{"compound": "monoclinic nickel pyrovanadate (Ni2V2O7)", "space_group": "No. 12", "method": "r2SCAN+U", "net magnetic moment [μB per formula unit]": 0.00}
{"compound": "triclinic Y6CoBr10", "space_group": "No. 2", "method": "r2SCAN+rVV10", "total spin moment [μB per formula unit]": 0.00}
{"compound": "orthorhombic NaAgSe", "space_group": "No. 63", "method": "hybrid DFT (HSE06)", "magnetic moment [μB per formula unit]": 0.00}
{"compound": "orthorhombic Ba7HfTa8O16N8", "space_group": "No. 25", "method": "DFT (r2SCAN)", "total magnetic moment per formula unit [μB]": 0.00}
{"compound": "orthorhombic Fe6ZnP4", "space_group": "No. 38", "method": "DFT (r2SCAN)", "magnetic moment [μB per formula unit]": 5.88}
{"compound": "cubic WCr", "space_group": "No. 221", "method": "DFT (r2SCAN)", "magnetic moment per formula unit [μB]": 0.1}
{"compound": "tetragonal rhodium monoxide (RhO)", "space_group": "No. 131", "method": "DFT (r2SCAN)", "total magnetic moment [μB per formula unit]": 0.2}
{"compound": "tetragonal CaRu2P2", "space_group": "No. 139", "method": "r2SCAN+rVV10", "magnetic moment [μB/formula unit]": 0.00}
{"compound": "tetragonal MoReO6", "space_group": "No. 129", "method": "r2SCAN+U", "total magnetic moment [μB/formula unit]": 0.00}
{"compound": "monoclinic SrMnNiGe2", "space_group": "No. 5", "method": "hybrid DFT (HSE06)", "remark": "another spin order may be lower", "total spin moment [μB/formula unit]": 4.51}
{"compound": "triclinic TlAg2CuF6", "space_group": "No. 2", "method": "r2SCAN+U", "magnetic moment [μB/formula unit]": 0.00}
{"compound": "monoclinic CsLiCoBr4", "space_group": "No. 11", "method": "r2SCAN+U+rVV10", "magnetic moment [μB per formula unit]": 0.00}
{"compound": "hexagonal CaAuAs", "space_group": "No. 194", "method": "DFT (r2SCAN)", "total magnetic moment per formula unit [μB]": 0.00}
{"compound": "DySbTe3", "space_group": "R3m", "method": "r2SCAN+rVV10", "remark": "4f moments left out", "magnetic moment per formula unit [μB]": 0.00}
{"compound": "rhombohedral Bi6OsO12", "space_group": "No. 148", "method": "DFT (r2SCAN)", "total magnetic moment per formula unit [μB]": 0.00}
{"compound": "orthorhombic SrV2O4", "space_group": "No. 36", "method": "PBE+U", "remark": "another spin order may be lower", "magnetic moment [μB per formula unit]": 4.00}
{"compound": "trigonal BaThI6", "space_group": "No. 163", "method": "r2SCAN+rVV10", "magnetic moment [μB per formula unit]": 0.00}
{"compound": "orthorhombic SrCa3O4", "space_group": "No. 65", "method": "DFT (r2SCAN)", "total magnetic moment per formula unit [μB]": 0.00}
{"compound": "cubic BeH2P2O5", "space_group": "No. 199", "method": "r2SCAN+rVV10", "net moment [μB/formula unit]": 0.00}
{"compound": "kalsilite KAlSiO4", "space_group": "No. 159", "method": "r2SCAN+rVV10", "net moment [μB/formula unit]": 0.00}
{"compound": "trigonal AgSnTeI", "space_group": "No. 156", "method": "DFT (r2SCAN)", "net moment per formula unit [μB]": 0.00}
{"compound": "hexagonal Ni2In", "space_group": "P63/mmc", "method": "DFT (r2SCAN)", "net magnetic moment [μB per formula unit]": 0.00}
{"compound": "tetragonal Fe8Sb3As", "space_group": "No. 107", "method": "DFT (PBEsol)", "remark": "another spin order may be lower", "total magnetic moment [μB per formula unit]": 17.34}
{"compound": "Fe4CoNi3", "space_group": "P4mm", "method": "LAK", "remark": "another spin order may be lower", "magnetic moment [μB/formula unit]": 15.07}